{"compound": "PtIrW₂", "space_group": "No. 65", "method": "r2SCAN", "unit-cell volume (Z = 2) [Å³]": 120.5}
{"compound": "MoNb₅C₃N₃", "space_group": "No. 156", "method": "SevenNet-l3i5 (machine-learned potential)", "conventional cell volume (Z = 1) [Å³]": 132.1, "volume per atom [Å³]": 11.01}
{"compound": "TiPbTeO₆", "space_group": "No. 188", "method": "MACE-MPA-0 (machine-learned potential)", "unit-cell volume (Z = 2) [Å³]": 264.1}
{"compound": "CrPt9Cu2", "space_group": "P4/mmm", "method": "MACE-MPA-0 (machine-learned potential)", "cell volume V (12 atoms) [Å³]": 177.7}
{"compound": "NdSbTe", "space_group": "No. 129", "method": "r2SCAN+rVV10", "conventional cell volume [Å³]": 178.9, "number of formula units Z": 2}
{"compound": "Hf₃Co₂Ge₄", "space_group": "No. 12", "method": "HSE06", "cell volume (Z = 2) [Å³]": 285.8, "volume per atom [Å³]": 15.88}
{"compound": "AlIn₂N₂As", "space_group": "No. 156", "method": "r2SCAN", "volume of the conventional unit cell (12 atoms) [Å³]": 206.8}
{"compound": "Ga₂InAs₃", "space_group": "No. 156", "method": "PBEsol", "conventional cell volume [Å³]": 148.2, "number of formula units Z": 1}
{"compound": "IrY₂O₅", "space_group": "No. 12", "method": "r2SCAN", "volume of the unit cell (Z = 4) [Å³]": 425.9}
{"compound": "scandium tribromide (ScBr₃)", "space_group": "No. 167", "method": "r2SCAN+rVV10", "conventional cell volume (hexagonal axes, 24 atoms) [Å³]": 677.3}
{"compound": "BaSnO2", "space_group": "P4mm", "method": "PET-OMAD-S (machine-learned potential)", "cell volume V [Å³]": 71.73, "number of atoms in the cell": 4, "volume per atom [Å³]": 17.93}
{"compound": "strontiofluorite (strontium difluoride)", "method": "LDA", "volume of the conventional unit cell [Å³]": 181.2, "number of atoms in the cell": 12}
{"compound": "Ir₂EuP₂", "space_group": "No. 129", "method": "r2SCAN", "unit cell volume (10 atoms) [Å³]": 165.0}
{"compound": "SnNi₂MnN", "space_group": "No. 123", "method": "SevenNet-l3i5 (machine-learned potential)", "cell volume [Å³]": 60.65, "number of atoms in the cell": 5, "volume per atom [Å³]": 12.13}
{"compound": "Zn₂Ge₂PAs₃", "space_group": "No. 5", "method": "r2SCANh", "unit cell volume [Å³]": 347.8, "number of formula units Z": 2}
{"compound": "FeZn2Ga6", "space_group": "P-62m", "method": "PET-OMat-S (machine-learned potential)", "cell volume (9 atoms) [Å³]": 147.3}
{"compound": "lithium yttrium tetraphosphate (LiYP₄O₁₂)", "space_group": "No. 15", "method": "r2SCAN", "unit cell volume (Z = 4) [Å³]": 884.2}
{"compound": "La₂Ge₂VN₅", "space_group": "No. 19", "method": "r2SCAN", "cell volume V [Å³]": 616.8, "number of formula units Z": 4}
{"compound": "ordered Sn₀.₅Si₀.₅O₂", "space_group": "No. 31", "method": "PBEsol", "cell volume V [Å³]": 119.5, "number of atoms in the cell": 12}
{"compound": "YGd₂H₄", "space_group": "No. 139", "method": "r2SCAN", "unit-cell volume (Z = 2) [Å³]": 214.5}
{"compound": "ordered MnIn₀.₅Ga₀.₅", "space_group": "No. 123", "method": "TM", "volume of the conventional unit cell (4 atoms) [Å³]": 59.06, "volume per atom [Å³]": 14.77}
{"compound": "copper(I) perrhenate (CuReO₄)", "space_group": "No. 13", "method": "r2SCAN", "volume of the conventional unit cell (Z = 2) [Å³]": 130.7}
{"compound": "MoHfN₂", "space_group": "No. 187", "method": "PBE", "unit cell volume (Z = 1) [Å³]": 43.48}
{"compound": "CoPt₇", "space_group": "No. 139", "method": "LDA", "remark": "not the ground state", "unit cell volume (16 atoms) [Å³]": 228.9}
{"compound": "TaMo₂W", "space_group": "No. 123", "method": "PET-OMAD-S (machine-learned potential)", "volume of the unit cell [Å³]": 63.61, "number of formula units Z": 1}
{"compound": "Fe₂Sc₆Ge", "space_group": "No. 71", "method": "r2SCAN", "volume of the conventional unit cell (Z = 4) [Å³]": 718.6}
{"compound": "PtCuGe2", "space_group": "Pnnm", "method": "r2SCAN+rVV10", "volume of the unit cell [Å³]": 127.9, "number of formula units Z": 2}
{"compound": "1:2 ordered perovskite barium magnesium niobium oxide", "method": "r2SCAN", "cell volume V (15 atoms) [Å³]": 205.8, "volume per atom [Å³]": 13.72}
{"compound": "AlMg₃P₃", "space_group": "No. 14", "method": "r2SCAN", "unit-cell volume [Å³]": 1208, "number of formula units Z": 8}
{"compound": "Sr2BrI3", "space_group": "P3m1", "method": "BLYP+D3", "unit cell volume [Å³]": 261.2, "number of formula units Z": 1, "volume per atom [Å³]": 43.54}
{"compound": "MnBa₂Se₄", "space_group": "No. 69", "method": "MACE-MPA-0 (machine-learned potential)", "remark": "not the ground state", "unit cell volume (28 atoms) [Å³]": 808.4}
{"compound": "Al₂B₂P₃N", "space_group": "No. 156", "method": "LDA", "unit cell volume [Å³]": 103.7, "number of atoms in the cell": 8}